First-principles data

PBEsol+DMFT predicts that Sc$_{3}$NiAl$_{3}$Si$_{2}$ (P$\bar{6}$2m) has a Sommerfeld coefficient γ of 9.891 mJ/(mol K²).

r2SCAN predicts that Ti$_{4}$Mo$_{2}$C$_{3}$P$_{3}$ (C2/c) has a distance to the convex hull of 14 meV per atom, an E$_{coh}$ per atom of 6.18 eV per atom, a DOS at the Fermi level of 0.34 per eV per atom, a γ$_{band}$ of 9.5 mJ/(mol K²) and a theoretical density of 5.68 g/cm³.